Simulation summary

Calculations on rhombohedral CoAl$_4$ (R-3m) with DFT (PBE) yield a unit cell volume (hexagonal axes, Z = 3) of 222.1 Å³.

Calculations on rock-salt barium monotelluride (Fm-3m) with PBE+D4 yield a unit cell volume (Z = 4) of 338.7 Å³.

With DFT (r2SCAN), we obtain for MgSc2CSn (P4/mmm) a conventional cell volume of 90.40 Å³, a number of atoms in the cell of 5 and a volume per atom of 18.08 Å³.

Calculations on trigonal Ta$_2$Se (P-3m1) with vdW-DF-cx yield a cell volume (6 atoms) of 116.7 Å³.

With DFT (r2SCAN), we obtain for cubic TaW$_3$C$_4$ (Pm-3m) a unit-cell volume of 84.44 Å³ and a number of atoms in the cell of 8.

With DFT (r2SCAN), we obtain for rhombohedral ScRhO$_3$ (R3c) a unit cell volume (hexagonal axes) of 332.4 Å³ and a number of formula units Z of 6.

Calculations on cubic BaZn (Pm-3m) with PET-OMat-S (machine-learned potential) yield a unit-cell volume (Z = 1) of 70.17 Å³ and a volume per atom of 35.09 Å³.

Calculations on hexagonal BaPtAl (P-6m2) with DFT (PBEsol) yield a cell volume of 79.91 Å³ and a number of formula units Z of 1.